Simulation summary

compound; symmetry; method; width of hyperbolic range [eV]; mean interband ε2 from 800 to 2500 nm
Ca2PtZn2; C2/m; DFT (r2SCAN); 0.00; 36